r2SCAN+rVV10 run on Rb4PbSnGe2 in I-4 finished: energy above the lowest-energy combination of other phases = 6 meV atom⁻¹